First-principles data

- Rb3CuC4 (space group R-3m): HSE net moment 0.00 μB/formula unit
- IrSbTe (space group No. 198): r²SCAN magnetic moment per formula unit 0.00 μB
- Cu$_{2}$BeSiTe$_{4}$ (space group No. 121): HSEsol net magnetic moment 0.00 μB per formula unit
- Cs$_{3}$AcBr$_{6}$ (space group No. 14): GGA-PBE total magnetic moment 0.00 μB/formula unit